Computed values

Compound  Space group  System  Functional  Remark  Result
PdAgSn  P4/nmm  -  r²SCAN  -  real part of the dielectric function at 633 nm -8.5; imaginary part of the relative permittivity at 633 nm 11
amorphous Si39Mg35B26 oxynitride with 22% N  -  -  r²SCAN  a learned potential made the glass  total dielectric constant (electronic + ionic) 7.065
Na2Sr3CeO6  C2/m  -  r²SCAN  -  density of states effective mass for electrons 38 m_0; effective density of states in the conduction band at room temperature 5.8e+21 cm⁻³; energy of the next conduction band above the lowest one 0.23 eV; hole effective mass 2.6 m_0; density of states effective mass of holes 7.6 m_0; N_V (300 K) 5.3e+20 cm⁻³
CoNi3Cu2  P2/m, #10  -  MACE-MPA-0 (machine-learned potential)  -  min. optical phonon freq. at Γ (imag. as negative) 106.9 cm^-1
cubic ReO3  -  Se substituting for O (Se_O), on 1 of 24 sublattice sites  HSE  doubtful  substitutional energy 4.85 eV
Ti7Ni6  R-3m  +1.5% biaxial strain in the (0001) plane  r²SCAN  -  density of states N(E) averaged over approximately E_F ± 0.4 eV 1.190 states/eV per atom; strain-induced change in total energy 5.290 meV per atom; avg. in-plane stress (+ = tension) 3.958 GPa
Sb4Se3S3  Pmc21, #26  missing Se atom (v_Se), crystallographic site 2a located at 0, 0.05, 0.69  r²SCAN+rVV10 with HSE06 band edges  further charges may be stable  ε(2+/0) − E_v 1.00 eV; E_c − ε(2+/0) 0.49 eV
Mg6InGa  P4/mmm, #123  -  r²SCAN  -  width of the photon-energy range with hyperbolic dispersion 0.00 eV; average interband ε₂ between 800 and 2500 nm 42
Zr4SbN2S  P-6m2, #187  -  r²SCAN  -  V_zz(Sb) -12.3 ×10²¹ V/m²; Sb quadrupolar asymmetry parameter η_Q 0.00; size of the Sb NMR quadrupolar coupling C_Q 162 MHz; max. NQR freq. (Sb) 48.5 MHz; V_zz(N) -0.09 ×10²¹ V/m²; N quadrupolar asymmetry parameter η_Q 0.00
Pt2ZrAl  Pnma, #62  -  r²SCAN  -  V_zz(Zr) -6.44 ×10²¹ V/m²; Zr quadrupolar asymmetry parameter η_Q 0.21; size of the Zr NMR quadrupolar coupling C_Q 27.4 MHz; max. NQR freq. (Zr) 8.15 MHz; V_zz(Al) 1.43 ×10²¹ V/m²; Al quadrupolar asymmetry parameter η_Q 0.44
Ni4IrCu  C2/m, #12  -  r²SCAN  -  V_zz(Cu) -0.95 ×10²¹ V/m²; size of the Cu NMR quadrupolar coupling C_Q 5.07 MHz; max. NQR freq. (Cu) 2.54 MHz
Nb3TeI7  P3m1, #156  -  r²SCAN+rVV10 shifted to the HSE06 gap  -  n_∞ 2.97; electronic dielectric constant 8.84; refractive index at a wavelength of 589 nm 3.25; static electronic birefringence 0.214; Δn at 589 nm 0.803; energy at which direct absorption first reaches 1 per micrometre 1.27 eV
tetragonal lanthanum copper oxysulfide (102) with a tetragonal strontium disulfide (100) overlayer  -  -  r²SCAN+rVV10  -  work of separation per unit area 0.94 J/m²; shortest interatomic distance across the interface 2.48 angstrom; interface dipole barrier 0.48 eV
SrLaAuTe2Se  Cmcm, #63  -  r²SCAN with spin–orbit coupling  The undoped crystal's own electrons and holes change the coefficient by 10 μV/K or more up to 10¹⁸ per cm³ at 900 K, and the second set's often at heavier doping and lower temperature too. Those values hang on the gap, and on giving electrons and holes the same relaxation time. r2SCAN usually makes a gap too narrow  S (undoped, 600 K) -194 uV/K; S (undoped, 900 K) -133 uV/K
Fm-3m Ag(110) on I41/amd ScVO4(101)  -  -  r²SCAN+rVV10  this method failed a lab check: work of separation  work of separation per unit area 0.696 J/m²
In3AsTe3  Cm, #8  for T = 300 K  r²SCAN+rVV10  -  third-order force as a percentage of the second-order force for classical thermal displacements 20; 4ph percentage of the scattering rate of heat-carrying modes 26; percentage contribution of tunneling to thermal conductivity 2